Computed values

When the point defect Al_Si in As₃Mg₂PSi₂ (No. 5) is calculated with HSE, the acceptor ionization energy (0/-) is 0.04 eV and the acceptor level (0/-) below Ec is 1.79 eV.

When the point defect Sb_Ge in niobium rhodium germanide (NbRhGe) (No. 216) is calculated with DD-RSH-CAM (remark: further charges may be stable), the donor level (+/0) above Ev is 1.06 eV and the donor ionization energy (+/0) is 0.00 eV.

We ran r²SCAN on the Al_Hf-Si_Hf complex in hafnium zirconate (HfZrO₄) (No. 7) (alloy with ordered site occupancy) (remark: the host may rearrange around Al_Hf–Si_Hf(+1); the host may rearrange around Al_Hf–Si_Hf(+2)) and found that its double donor level (2+/+) above Ev is 0.05 eV.

We ran r²SCAN with HSE06 band edges on the point defect N_O in BBi₃O₉Te (No. 173) (Wyckoff site 6c, atomic coordinates 0.12, 0.58, 0.72) and found that its triple donor level (3+/2+) above Ev is 0.67 eV, its triple donor level (3+/2+) below Ec is 3.36 eV, its acceptor ionization energy (0/-) is 1.20 eV and its acceptor level (0/-) below Ec is 2.83 eV.

We ran r²SCAN with HSE06 band edges on the point defect N_O in zircon-type holmium(III) arsenate (remark: 4f levels left out) and found that its triple donor level (3+/2+) above Ev is 0.56 eV, its triple donor level (3+/2+) below Ec is 5.51 eV, its double donor level (2+/+) above Ev is 0.91 eV, its double donor level (2+/+) below Ec is 5.17 eV, its donor level (+/0) above Ev is 1.52 eV and its donor ionization energy (+/0) is 4.55 eV.

We ran r²SCAN with HSE06 band edges on the point defect N_B in B₅IMg₈N₁₀ (No. 74) (site multiplicity 8, Wyckoff letter h, frac. coords 0 0.04 0.65) (remark: further charges may be stable) and found that its double donor level (2+/+) above Ev is 1.69 eV, its double donor level (2+/+) below Ec is 2.24 eV, its donor level (+/0) above Ev is 2.02 eV and its donor ionization energy (+/0) is 1.92 eV.

We ran r²SCAN with HSE06 band edges on the point defect Cu_In in CuIn₂PS₂ (No. 119) (remark: further charges may be stable) and found that its double acceptor level (-/2-) above Ev is 0.34 eV and its double acceptor level (-/2-) below Ec is 0.63 eV.

When the point defect Pm_Ba in AsBaFZn (No. 129) is calculated with r²SCAN with HSE06 band edges (remark: further charges may be stable; 4f levels left out), the donor level (+/0) above Ev is 0.99 eV and the donor ionization energy (+/0) is 0.01 eV.

When the point defect Li_Zn in cadmium zinc selenide (Cd₃ZnSe₄) (No. 215) is calculated with r²SCAN+rVV10 with HSE06 band edges, the acceptor ionization energy (0/-) is 0.11 eV and the acceptor level (0/-) below Ec is 1.59 eV.

When Cl on O's site in C19H13BrO3S (P-1) (site 2i at 0.25 0.84 0.4) is calculated with r²SCAN+rVV10 with HSE06 band edges, the donor level (+/0) above Ev is 0.53 eV, the donor ionization energy (+/0) is 2.99 eV, the acceptor ionization energy (0/-) is 1.54 eV and the acceptor level (0/-) below Ec is 1.98 eV.

When the point defect F_O in B₆CaHfO₁₈Sr₆ (No. 148) (18f site at (0.01, 0.26, 0.19)) is calculated with DD-RSH-CAM (remark: further charges may be stable), the transition level (+/-) above Ev is 6.57 eV and the transition level (+/-) below Ec is 2.00 eV.

When the point defect P_Si in amorphous silicon-nitrogen (42.9 at.% Si and 57.1 at.% N) (⟨…⟩ over sites) is calculated with HSE (remark: this method failed its lab check in oxides; a learned potential made the glass; the carrier often lies away from the defect), the donor level (+/0) above Ev is 2.70 eV and the donor ionization energy (+/0) is 1.50 eV.

When vanadium on the tellurium site in O₉Te₂V₂ (No. 14) (Wyckoff position 4e at (0.14, 0.02, 0.29)) is calculated with HSE, the donor level (+/0) above Ev is 1.67 eV, the donor ionization energy (+/0) is 1.57 eV, the acceptor ionization energy (0/-) is 2.04 eV and the acceptor level (0/-) below Ec is 1.19 eV.

When interstitial S in Mg5Se4S (Immm) is calculated with r²SCAN with HSE06 band edges, the donor level (+/0) above Ev is 0.20 eV and the donor ionization energy (+/0) is 2.50 eV.

We ran r²SCAN on the Ca_Al-Ga_Al complex in corundum (aluminum(III) oxide) and found that its double donor level (2+/+) above Ev is -0.27 eV, its donor level (+/0) above Ev is 0.08 eV and its acceptor ionization energy (0/-) is 0.46 eV.

When the point defect Hᵢ in kieserite (MgSO₄·H₂O) is calculated with HSE, the transition level (+/-) above Ev is 4.13 eV and the transition level (+/-) below Ec is 3.54 eV.